First-principles data

Calculations on Ca3Zn3Si [C2/m] with r2SCAN yield a shortest Zn–Si distance of 2.52 Å, a shortest Zn–Zn bond length of 2.57 Å and a shortest Ca–Zn distance of 3.00 Å.